PBE predicts that orthorhombic GdPt₂Si (Pnma) has a largest atomic magnetic moment of 6.96 μ_B, a net magnetization of 1.15 T, an absolute DOS spin polarization at E_F of 4 % and a magnetic energy difference ΔE = E_other − E_FM (lowest-energy other order) of 0.0 meV per magnetic atom.
PBE gives orthorhombic yttrium nickelate a largest atomic magnetic moment of 0.77 μ_B, a net magnetization of 0.22 T, an absolute DOS spin polarization at E_F of 53 % and a magnetic energy difference ΔE = E_other − E_FM (lowest-energy other order) of 10 meV per magnetic atom. Measurements on YNiO3 (monoclinic perovskite, P21/c) find an ordered moment of 0.7 μB (for Ni, Ni4+ site of charge-disproportionated structure).
r2SCAN predicts that monoclinic Li₅Ni₃O₈ (C2/m) has a largest atomic magnetic moment of 0.85 μ_B, a net magnetization of 0.00 T and a magnetic energy difference ΔE = E_other − E_FM (lowest-energy other order) of -1 meV per magnetic atom.
r2SCAN predicts that orthorhombic Li₂CoSe₂ (Ibam) has a largest atomic magnetic moment of 2.30 μ_B, a net magnetization of 0.00 T and a magnetic energy difference ΔE = E_other − E_FM (lowest-energy other order) of -125 meV per magnetic atom.